Task: estimate the r2SCAN result for PtAs₂ in No. 58.
Answer: average QTAIM charge of Pt -0.34 e and average QTAIM charge of As 0.17 e